DFT results

Task: estimate the HSEsol result for tetragonal InAl4PSb4 in I-4, #82.
Answer: theoretical smallest direct gap 1.946 eV

Q: What does r²SCAN+U give for hexagonal Co3SnO8 in P6_3mc, #186?
A: The effective density of valence states at 300 K is 6.6e+20 per cm³, the distance to the next valence band of its spin is 0.00 eV and the distance to the valence top of the other spin is 0.01 eV.

Task: estimate the r2SCAN result for monoclinic Hf8C3N4 in C2/m, #12.
Answer: net moment 0.0 μB per atom

Task: estimate the r²SCAN+U result for monoclinic Cr2Ge2O7 in C2/m, #12.
Answer: nearest neighbours (Ge–O) 1.69 Å and nearest neighbours (Cr–O) 2.00 Å

Q: What does r2SCAN give for monoclinic CuRh(SO4)2 in C2/m, #12?
A: The plasma frequency is 0.60 eV, the rms Fermi velocity is 1.62 ×10⁵ m/s, the resistivity times mean free path is 252 ×10⁻¹⁶ Ω m², the lowest plasma frequency is 0.22 eV, the highest plasma frequency is 0.82 eV and the resistivity times mean free path along best axis is 135 ×10⁻¹⁶ Ω m².

Task: estimate the r2SCAN result for hexagonal LaNiCu4 in P-6m2, #187.
Answer: shear modulus 41.4 GPa, Young's modulus 111 GPa, Poisson ratio 0.34, density 8.29 g/cm³, hydrostatic bulk modulus 117 GPa and universal anisotropy index 0.12

Q: What does SevenNet-l3i5 (machine-learned potential) give for cubic ZrIrAgAl in F-43m, #216?
A: The volume is 17 Å³ per atom.

Task: estimate the rVV10 result for CdI2-type germanium(II) iodide in P-3m1, #164.
Answer: energy of formation -0.4 eV per atom
Experimentally, it has a formation enthalpy of -92 kJ/mol (298 K).

Q: What does r²SCAN+rVV10 give for orthorhombic PtGe2 (110) on top of cubic Co (110)?
A: The work of separation is 2.99 J/m², the shortest distance across is 2.32 Å and the contact potential is -0.03 eV.

Q: What does rVV10 give for a two-dimensional crystal of monoclinic SnSe5 in C2/m, #12 (thickness 1 layer)?
A: The cleavage energy is 0.4 J/m².

Q: What does r²SCAN with HSE06 band edges give for the potassium interstitial (K_{i}) in diamond cubic elemental silicon in Fd-3m, #227 (defect formation energy minimized over growth conditions)?
A: The formation energy with Fermi level at valence band top (charge +1) is 4.46 eV and the formation energy with Fermi level at valence band top (charge 0) is 5.58 eV.

Task: estimate the r²SCAN with HSE06 band edges result for cerium replacing lithium (CeLi) in tetragonal Li4UO5 in I4/m, #87 (remark: further charges may be stable).
Answer: zero phonon line (electron capture at charge +3) 2.04 eV, relaxation energy (electron capture at charge +3) 0.56 eV, mean phonon energy (electron capture at charge +3) 61 meV, lower bound on the Huang Rhys factor (electron capture at charge +3) 9.1, classical barrier to nonradiative capture (electron capture at charge +3) 0.99 eV and emission peak if radiative (electron capture at charge +3) 1.48 eV